{"formula": "ordered CaSe0.25Te0.75", "sg": "No. 160", "xc": "HSE06 hybrid DFT", "volume of the conventional unit cell (hexagonal axes, 24 atoms) [Å³]": 1012, "volume per atom [Å³]": 42.16}
{"formula": "Y5Pb3", "sg": "No. 193", "xc": "r²SCAN+rVV10", "volume of the conventional unit cell (Z = 2) [Å³]": 464.5, "volume per atom [Å³]": 29.03}